Calculations on RuO2(110) deposited on ErAs(100) with r²SCAN+rVV10 yield a work of separation of 1.95 J/m², a shortest distance across of 2.04 Å and a contact potential of 1.44 eV. Calculations on NiSb(10-10) deposited on Rh(100) with r²SCAN+rVV10 yield a work of separation of 2.88 J/m², a shortest distance across of 2.38 Å and a contact potential of -0.47 eV. With r²SCAN+rVV10, we obtain for R-3m Bi2Te3(0001) on F-43m AlSb(111)B a work of separation of 0.34 J/m² and a shortest distance across of 2.70 Å. Calculations on R-3m RbSmSe2(10-14) on F-43m GaN(110) with r²SCAN+rVV10 yield a work of separation of 1.34 J/m², a shortest distance across of 2.36 Å and an interface dipole of -1.50 eV. Calculations on TiN(100) deposited on CaCd2P2(0001) with r²SCAN+rVV10 (remark: this method failed a lab check: work of separation) yield a work of separation of 0.748 J/m². Calculations on Co2Si(100) deposited on Al(111) with r²SCAN+rVV10 yield a work of separation of 4.36 J/m², a shortest distance across of 2.25 Å and a contact potential of -0.0834 eV. With r²SCAN+rVV10, we obtain for ScPt3(110) deposited on β-W(110) a work of separation of 5.23 J/m², a shortest distance across of 2.57 Å and a contact potential of 0.06 eV. With r²SCAN+rVV10, we obtain for RbCl(100) deposited on PbTe(100) a work of separation of 0.352 J/m², a shortest distance across of 3.43 Å and an interface dipole of -0.913 eV. With r²SCAN+rVV10, we obtain for a film of Pt(001) on YPO4(100) (zircon type) (remark: this method failed a lab check: a work of adhesion's change between two substrates) a work of separation of 0.89 J/m², a work of adhesion (at most twice the metal's surface energy) of 0.89 J/m² and a contact angle of 130 degrees. With r²SCAN+rVV10, we obtain for P6222 TaGe2(10-11) on P63mc AlN(10-10), fit 2 (remark: this method failed a lab check: work of separation) a work of separation of 1.60 J/m². With r²SCAN+rVV10, we obtain for Pna21 ZnSiN2(010) on P42/nmc HfO2(001) a work of separation of 3.24 J/m², a shortest distance across of 1.65 Å and an interface dipole of -0.252 eV. With r²SCAN+rVV10, we obtain for LaAsTe(001) deposited on BaO(100) a work of separation of 0.98 J/m², a shortest distance across of 2.13 Å and an interface dipole of 2.26 eV. Calculations on AlN(11-20) deposited on Ga2AsP(100) [zincblende (110)] with r²SCAN+rVV10 yield a work of separation of 1.16 J/m², a shortest distance across of 1.85 Å and an interface dipole of -0.620 eV. With r²SCAN+rVV10, we obtain for P-3m1 MgCl2(0001) on P63/mmc InSe(0001) a work of separation of 0.177 J/m², a shortest distance across of 3.59 Å and an interface dipole of -0.0605 eV. Calculations on perovskite CaSnO3(010) deposited on SrTiO3(100) with r²SCAN+rVV10 yield a work of separation of 2.99 J/m², a shortest distance across of 1.93 Å and an interface dipole of -1.87 eV. With r²SCAN+rVV10, we obtain for Ag(100) deposited on Cu3Sn(001) a work of separation of 1.82 J/m², a shortest distance across of 2.55 Å and a contact potential of -0.31 eV. Calculations on P-3m1 CaMg2N2(0001) on I4/mmm Ba2SnO4(001) with r²SCAN+rVV10 yield a work of separation of 0.683 J/m², a shortest distance across of 2.08 Å and an interface dipole of 1.64 eV. With r²SCAN+rVV10, we obtain for a film of Bi(0001) on Mo2C(111) (ζ-Fe2N type) a work of separation of 1.92 J/m², a work of adhesion (at most twice the metal's surface energy) of 0.62 J/m², a contact angle of 0 degrees and a spacing of 1.42 Å. With r²SCAN+rVV10, we obtain for AuSn(10-11) deposited on hexagonal CdS(10-10) (remark: this method failed a lab check: work of separation) a work of separation of 0.95 J/m². Calculations on Ccce AuSn4(010) on P21/c ZrO2(11-1) with r²SCAN+rVV10 (remark: this method failed a lab check: work of separation) yield a work of separation of 0.570 J/m². Calculations on Ta2B(001) deposited on InGaO3(11-20) with r²SCAN+rVV10 (remark: this method failed a lab check: work of separation) yield a work of separation of 3.29 J/m². With r²SCAN+rVV10, we obtain for Fm-3m TaN(100) on P63mc CdS(11-20) (remark: this method failed a lab check: work of separation) a work of separation of 1.02 J/m². Calculations on Ag(110) deposited on ZnGeAs2(101), lattice match 2 with r²SCAN+rVV10 (remark: this method failed a lab check: work of separation) yield a work of separation of 1.11 J/m². Calculations on ZrS3(001) deposited on RbCaF3(110) with r²SCAN+rVV10 yield a work of separation of 0.30 J/m², a shortest distance across of 3.04 Å and an interface dipole of -0.34 eV.